Computed values

Crystal	Symmetry	Case	Functional	Formation energy with Fermi level at valence band top (charge +1) [eV]	Formation energy with Fermi level at valence band top (charge 0) [eV]	Formation energy with Fermi level at valence band top (charge -1) [eV]
C10H8N6Se2Zn	Cmce	hydrogen vacancy (V_{H}), site 16g at 0.11 0.18 0.06, in equilibrium with the phases into which the crystal would decompose	r2SCAN+rVV10 with HSE06 band edges	0.31	1.16	2.97